Q: What does SevenNet-0 (machine-learned potential) give for MnIrCoSi in F-43m (at 12 GPa)?
A: The average volume per atom is 12.0 Å^3/atom.

Q: What does r²SCAN give for Y4Fe3Ga16 in P4/mmm?
A: The average volume per atom is 17.6 Å^3/atom.